Simulation summary

crystal	symmetry	system	functional	remark	result
Ni5UGe3	Pnma	-	r²SCAN	-	maximum spin moment within an atomic sphere 2.18 Bohr magnetons; energy difference E_non-AM − E_AM between the most stable non-altermagnetic and altermagnetic orders -8.6 meV per magnetic atom
4H-silicon carbide	-	substitutional tin impurity at the carbon site, 2b site (1/3, 2/3, 0.44)	HSE	-	emission FWHM at 300 K for electron capture in charge state +1 0.44 eV
Ir2O3F	P21	-	r²SCAN	-	maximum on-site magnetic moment 0.16 Bohr magnetons; saturation magnetisation μ_0M_s 0.11 T; absolute spin polarisation at the Fermi level 38 %; magnetic energy difference ΔE = E_other − E_FM (lowest-energy other order) 4 meV per magnetic atom
Mo5W4Ta	P4/mmm	-	r²SCAN	-	interband contribution to ε_2 at 3 eV 24; interband contribution to ε_2 at 5 eV 23
vanadium sesquioxide	P1	-	r2SCAN+U	-	single-crystal elastic constant C24 -5.2 GPa; single-crystal elastic constant C25 1.4 GPa; single-crystal elastic constant C26 13.0 GPa; single-crystal elastic constant C34 11.8 GPa; single-crystal elastic constant C35 0.5 GPa; single-crystal elastic constant C36 6.5 GPa
tin selenide	P63mc	using the GeSe cell parameters	r2SCAN+rVV10	-	average nearest-neighbor distance 2.653 Å; mean Sn-site bond distance (CN = 3) 2.653 Å
Rh3SmB	Pm-3m	-	HISS	-	computed band gap 0.0 eV
PZT 50/50	I4mm	-	r2SCAN shifted to the HSE06 gap	-	photon energy hν at the 1 per micron onset of direct absorption 4.05 eV; computed E_onset − E_g 0.64 eV; photon energy hν at the 10 per micron onset of direct absorption 4.57 eV; direct-transition absorption coefficient α(589 nm) 0.00 per μm; ideal solar cell efficiency for a 0.5 μm thick absorber with direct absorption only 0.0 %
Hf2CoNiGe4	Pm	-	DFT-LDA	-	density of electronic states g(E) within roughly 0.4 eV on either side of the Fermi level 0.450 states/eV per atom
Ca4OCl6	P63mc	-	r²SCAN	signs depend on the cell's orientation	Pockels tensor component r51 -0.77 pm/V; Pockels tensor component r33 -0.26 pm/V; Pockels tensor component r13 -0.13 pm/V
In4Ag2Y5	Pbam	-	r²SCAN	-	Y-4d N(E_F) per eV per Y atom 0.92; Ag-4d N(E_F) per eV per Ag atom 0.066; In-5s N(E_F) per eV per In atom 0.028; In-5p N(E_F) per eV per In atom 0.32
Bi5SbS4Te5	Cm	two-dimensional crystal, 1-layer-thick film	r2SCAN+D3(BJ)	-	average nearest-neighbor distance 2.852 Å; height difference Δz between the highest and lowest atoms 7.784 Å; unit cell dimension a 4.193 Å; lattice parameter b 21.76 Å
ScPO4	Cmcm	-	r²SCAN	-	ΔH_f -3.1 eV/atom
GaZn5	P4/mmm	-	r²SCAN	-	electric field gradient V_zz at Ga 1.68 ×10²¹ V/m²; electric field gradient asymmetry η at the gallium nucleus 0.00; absolute value of the nuclear quadrupole coupling constant of gallium 6.93 MHz; frequency of the uppermost Ga NQR line 3.47 MHz
AlGd2Ge2	C2/c	Gd-155 Moessbauer spectrometry	r²SCAN	-	isomer shift δ at the Gd site referred to a source embedded in SmPd3 0.51 mm/s; signed quadrupole coupling constant (QCC) of Gd -1.22 mm/s; electric field gradient V_zz at Gd -2.77 ×10²¹ V/m²; electric field gradient asymmetry η at the gadolinium nucleus 0.70
In2Mg4Ac	R-3m	-	r²SCAN	-	DOS at E_F with SOC 0.34 per eV per atom